DFT results

Compound & Space group & Theory & Formation enthalpy [eV atom⁻¹] \\
\hline
WAl2 & Cmcm & DFT-r2SCAN & -0.14 \\